Computed values

Task: estimate the DFT (LDA) result for Be1 Se1 Te1 Zn1 [R3m, No. 160] (uniaxial strain ∥ [1$\bar{1}$00]: +3%).
Answer: calculated lowest direct bandgap 1.091 eV

Q: What does DFT-HSE06 give for K1 Nb1 O6 Sc2 [C2/m, No. 12]?
A: The calculated lowest direct bandgap is 4.902 eV.